DFT results

When VMoPd4 in P4/mmm is calculated with DFT-r2SCAN, the volume is 14.8 Å³ per atom.
When Zr3Ti2Mn3 in No. 160 is calculated with DFT-r2SCAN, the volume is 18.0 Å³ per atom.